Calculated properties

At the r2SCAN level, Cu2AuF6 in C2/c, #15 shows a cell volume V (36 atoms) of 509.0 Å³.
According to r2SCAN+U, Cs2Mo4O13 in R3 has a unit cell volume (hexagonal axes) of 956.5 Å³ and a number of formula units Z of 3.